{"compound": "CaLaCd2Si2", "space_group": "Imm2, no. 44", "method": "DFT (r2SCAN)", "mean interatomic distance between calcium and its 12 nearest neighbouring atoms [Å]": 3.336}